{"formula": "osmium ditelluride (OsTe2)", "sg": "Pa-3", "case": "temperature: 600, bands: hse06, doping: 21", "xc": "Boltzmann transport with scattering in proportion to the density of states (r²SCAN's bands fitted to HSE06's, without spin-orbit coupling)", "thermopower at 600 K for hole doping of 10²¹ cm⁻³ in the DOS scattering model [uV/K]": 139}